| crystal | symmetry | method | result |
|---|---|---|---|
| Ag₂SnGeSi₂P₆ | P1 | optPBE-vdW | unit cell volume (12 atoms) 262.1 Å³ |
| VRuPd₂ | P4/mmm | PET-OMat-S (machine-learned potential) | unit cell volume (4 atoms) 56.95 Å³ |
| Mg₄ZnO₅ | I4/mmm | rigid-ion Morse (force field) | unit cell volume 188.7 Å³; number of formula units Z 2; volume per atom 9.434 Å³ |
| CuSe₃Cl | C2/m | r2SCAN+rVV10 | unit cell volume (Z = 4) 510.2 Å³ |